DFT results

r²SCAN gives Eu2Ga4NiPd (#38) a mean atoms-in-molecules (AIM) basin volume for Eu of 20.5 Å^3, a mean atoms-in-molecules (AIM) basin volume for Ni of 16.2 Å^3, a mean atoms-in-molecules (AIM) basin volume for Pd of 21.4 Å^3 and a mean atoms-in-molecules (AIM) basin volume for Ga of 19.8 Å^3. r2SCAN+rVV10 gives BaCaZnBi2 (Cmc21) (remark: may be too low, without LO-TO splitting) an upper limit of the phonon spectrum of 220 1/cm. HSE06 + spin-orbit coupling predicts that P4Si2Sr3 (#15) has an intrinsic electrical conductivity in the most conductive direction divided by the relaxation time at 900 K of 0.00090 ×10¹⁸ per Ω m s, an undoped σ/τ along the second-best conducting axis at 900 K of 0.00076 ×10¹⁸ per Ω m s and an undoped conductivity-to-relaxation-time ratio in the third most conductive principal direction at 900 K of 0.00024 ×10¹⁸ per Ω m s. r²SCAN predicts that S5SrU2 (#14) has an E_above_hull of 0.0 meV per atom, a cohesive energy per atom of 5.46 eV/atom, a volumetric mass density of 6.54 g/cm3 and a ΔH_f (incl. SOC) of -2.021 eV/atom. r²SCAN gives Cu2NiRh3 (#99) a cell volume per atom of 12.6 Å^3/atom. r²SCAN gives La3Pd8Ag (R3m) a formation energy of -0.74 eV/atom. r2SCAN+rVV10 with HSE06 band edges predicts that the point defect V_Br in Br7Nb3S (#156) (3d site at (0.5, 0.5, 0.23), at the chemical potential limit giving the lowest defect formation energy) (remark: further charges may be stable) has a formation energy at the VBM for charge state +1 of 0.48 eV, a formation energy at the VBM for charge state 0 of 1.83 eV and a formation energy at the VBM for charge state -1 of 3.16 eV. r2SCAN+rVV10 predicts that In3S8TiY3 (#166) has a mean force-constant self-term for Y of 141 N/m, a mean force-constant self-term for In of 25 N/m, a mean force-constant self-term for Ti of 119 N/m and a mean force-constant self-term for S of 96 N/m. r²SCAN predicts that CoNa5O2S (#123) has an avg. spin mag. moment per Co (own + induced) of 2 μ_B. HSE gives CuO7P2Zn (#15) a largest local magnetic moment (spin contribution) of 0.801 μ_B. r²SCAN predicts that Ag4Ca (#87) has an interband ε_2 at 3 eV of 3.4 and an interband ε_2 at 5 eV of 3.8. r²SCAN gives Fe5Pt3 (#65) a d ln μ/d ln V of the magnetic moment μ of 0.39 and a hydrostatic bulk modulus of 203 GPa. r2SCAN+SOC gives AgIn5 (#189) a density of states N(E) averaged over approximately E_F ± 0.2 eV of 0.418 states/eV per atom. r²SCAN predicts that Co2NbSi (#8) has a cell volume per atom of 12.3 Å^3/atom. linear response in r2SCAN predicts that RuTcY (#63) has an electron-phonon mass enhancement parameter λ of 0.66. r2SCAN+rVV10 with HSE06 band edges gives R-3m KHoS2 (0001) on a F-43m GaAs (111)A substrate, coincidence cell 3 (remark: 4f levels left out) a hole barrier from KHoS2 into GaAs of 0.607 eV and an electron barrier from GaAs into KHoS2 of 2.48 eV. r²SCAN predicts that O8P2RbTa (#12) has a position of the strongest Raman peak of 338 1/cm, a percent of the area under the Raman spectrum due to the strongest band of 26, a Raman scattering efficiency of the most intense mode of 95 ×10⁻⁹ per cm per sr, a Raman efficiency (total) of 370 ×10⁻⁹ per cm per sr and an isotropic average of the electronic dielectric tensor of 2.79. HSE gives CuK2O12P4 (#9) a theoretical bandgap of 4.67 eV. WC predicts that NiSiZr (#189) has a density of states N(E) averaged over approximately E_F ± 0.2 eV of 0.543 states/eV per atom. r2SCAN+rVV10 predicts that PdTeO3 (C2/m) has an E_above_hull of 75 meV per atom, a cohesive energy per atom of 3.94 eV/atom, a volumetric mass density of 6.99 g/cm3 and a ΔH_f (incl. SOC) of -0.832 eV/atom. r²SCAN predicts that ZrZn2In (P4/mmm) has a 4d-projected local density of states at the Fermi level per eV per zirconium atom of 0.92, a 3d-projected local density of states at the Fermi level per eV per zinc atom of 0.010, a 5s-projected local density of states at the Fermi level per eV per indium atom of 0.006 and a 5p-projected local density of states at the Fermi level per eV per indium atom of 0.17. r²SCAN gives HfPd6Te (P4/mmm) an incompressibility of 155 GPa. r²SCAN predicts that Au6GaSiSr2 (#166) has a DOS at E_F with SOC of 0.31 per eV per atom. r²SCAN predicts that Ca3Ru4Sn4 (#217) has a Ca-site V_zz of -4.94 ×10²¹ V/m², a η_Q(Ca) of 0.00, an absolute value of eQV_zz/h at the calcium nucleus of 4.87 MHz, a highest Ca NQR frequency of 1.04 MHz, a Ru-site V_zz of -3.82 ×10²¹ V/m² and a η_Q(Ru) of 0.00. r²SCAN predicts that TiRu3Ge2 (P-3m1) has a formation energy of -0.56 eV/atom. r2SCAN+U+rVV10 gives AgCl3Co (#15) a separation of the two highest valence bands in the VBM spin channel of 0.01 eV. r2SCAN+rVV10 gives MoSe6Ta3Te2 (#25) a density of states N(E) averaged over approximately E_F ± 0.4 eV of 0.571 states/eV per atom. r²SCAN gives LaPdYZn (#38) a La-site V_zz of -3.84 ×10²¹ V/m², a η_Q(La) of 0.19, an absolute value of eQV_zz/h at the lanthanum nucleus of 19.1 MHz, a highest La NQR frequency of 4.09 MHz, an Y-site V_zz of 2.27 ×10²¹ V/m² and a η_Q(Y) of 0.18. r²SCAN gives BiClMgS2 (#12) a formation energy of -1.20 eV/atom. r2SCAN+U gives Ni2MnPtO8 (P2/m) (at 300 K) a frequency ω at which the normalized cumulative κ_L of 100 nm grains reaches 50% of 115 1/cm and a frequency ω at which the normalized cumulative κ_L of 100 nm grains reaches 90% of 271 1/cm. r²SCAN predicts that N4Sr4Zr (#2) (600 K) has a lattice thermal conductivity along the a axis of 1.6 W m-1 K-1, a phonon thermal conductivity along b of 1.6 W m-1 K-1 and a LTC along the c-axis of 1.7 W m-1 K-1. r²SCAN predicts that Ga2GeY (#123) has an interband ε_2 at 3 eV of 13 and an interband ε_2 at 5 eV of 5.9.